Simulation summary

With r2SCAN+rVV10, we obtain for Fe13Ir3 (space group #123) a density of electronic states g(E) within roughly 0.4 eV on either side of the Fermi level of 0.528 states/eV per atom, a DOS spin polarization near EF of -29.73 % and a highest spin moment of any atom of 2.971 μ_B.
Calculations on AuSbSn (space group #129) with DFT-PBEsol (remark: doubtful) yield a density of electronic states g(E) within roughly 0.4 eV on either side of the Fermi level of 0.330 states/eV per atom and a total-energy difference E − E(ordered F-43m) of 6.958 meV per atom.